With LDA, we obtain for MgPdTe (space group F-43m) a volume of the unit cell of 244.9 Å³ and a number of atoms in the cell of 12.

With LDA, we obtain for LiMg2Ag3 (space group P-3m1) a unit cell volume of 97.16 Å³ and a number of formula units Z of 1.

Calculations on cubic PbCrO3 (space group Pm-3m, No. 221) with PBEsol+U (remark: not the ground state) yield a unit cell volume of 57.01 Å³, a number of formula units Z of 1 and a volume per atom of 11.40 Å³.

Calculations on rhombohedral Y2AsO (space group R-3m, No. 166) with r2SCAN yield a unit-cell volume (hexagonal axes, Z = 3) of 226.7 Å³.

With r²SCAN+rVV10, we obtain for monoclinic CoVO(PO4) (space group C2/c, No. 15) a unit-cell volume (Z = 4) of 347.8 Å³.

With PET-MAD-S 1.6 (machine-learned potential), we obtain for trigonal CaZn2P2 (space group P-3m1, No. 164) a unit cell volume (5 atoms) of 95.19 Å³.

With r2SCAN, we obtain for tetragonal Sr6In2NF (space group I4/mmm, No. 139) a conventional cell volume (Z = 2) of 592.6 Å³.

Calculations on simple cubic Sb with PBE yield a unit-cell volume of 29.98 Å³ and a number of atoms in the cell of 1.

Calculations on cubic VRuAuZn (space group F-43m, No. 216) with r2SCAN yield a unit-cell volume (16 atoms) of 231.8 Å³.

Calculations on cubic YB12 (space group Fm-3m, No. 225) with PBEsol yield a volume of the unit cell of 414.7 Å³, a number of formula units Z of 4 and a volume per atom of 7.975 Å³.

Calculations on alpha-SnS (space group Pnma) with rev-vdW-DF2 yield a conventional cell volume of 197.0 Å³ and a number of formula units Z of 4.

With vdW-DF3-opt2, we obtain for 2H-PbI2 (space group P-3m1, No. 164) a conventional cell volume (3 atoms) of 125.5 Å³.